Simulation summary

ordered CaSe₀.₂S₀.₈ [C2/m, No. 12], substitutional chlorine impurity at the sulfur site, 4i site at (0.4, 0, 0.1), under the growth conditions most favorable for the defect
functional: r2SCAN with HSE06 band edges
defect formation energy at mid-gap: -1.35 eV

BaSr₂AlO₄F [I4/mcm, No. 140], aluminum vacancy, growth conditions giving the lowest defect formation energy
functional: r2SCAN with HSE06 band edges
defect formation energy at mid-gap: 0.47 eV

LiNbO3-type magnesium titanate, titanium on the magnesium site, growth conditions giving the lowest defect formation energy
functional: r2SCAN with HSE06 band edges
defect formation energy at mid-gap: -2.45 eV

Ag₂SnTeSe₂ [Cmc2₁, No. 36], tin on the silver site, growth conditions giving the lowest defect formation energy
functional: r2SCAN+rVV10 with HSE06 band edges
remark: further charges may be stable
defect formation energy at mid-gap: 0.52 eV

RbSmO₂ [R-3m, No. 166], rubidium on the samarium site, growth conditions giving the lowest defect formation energy
functional: r2SCAN with HSE06 band edges
remark: further charges may be stable
defect formation energy at mid-gap: 0.12 eV

Mg2CdS3 [Fdd2], Cd on Mg's site, site 8a at 0 0 0.5, in the growth that favours it most
functional: r2SCAN with HSE06 band edges
defect formation energy at mid-gap: -0.01 eV

BaSrZn2O2Se2 [P3m1], N on Se's site, site 1b at 1/3 2/3 0.21, in the growth that favours it most
functional: r2SCAN with HSE06 band edges
defect formation energy at mid-gap: 2.38 eV

Cu₂InBSe₄ [I-4, No. 82], substitutional beryllium impurity at the boron site, growth conditions giving the lowest defect formation energy
functional: r2SCAN with HSE06 band edges
defect formation energy at mid-gap: -0.31 eV

YSc₂In₃Se₆ [C2/m, No. 12], substitutional zirconium impurity at the yttrium site, growth conditions giving the lowest defect formation energy
functional: r2SCAN+rVV10 with HSE06 band edges
defect formation energy at mid-gap: 0.48 eV

barium pentatitanate [P2₁/c, No. 14], oxygen vacancy, Wyckoff 4e, fractional coordinates (0.48, 0.24, 0.24), defect formation energy minimized over allowed chemical potentials
functional: r2SCAN with HSE06 band edges
remark: further charges may be stable
defect formation energy at mid-gap: -1.18 eV

Cu₂MgSiS₄ [I-42m, No. 121], magnesium on the silicon site, growth conditions giving the lowest defect formation energy
functional: r2SCAN with HSE06 band edges
remark: further charges may be stable
defect formation energy at mid-gap: 1.24 eV

chalcopyrite magnesium silicon arsenide, substitutional oxygen impurity at the arsenic site, growth conditions giving the lowest defect formation energy
functional: r2SCAN with HSE06 band edges
defect formation energy at mid-gap: 2.29 eV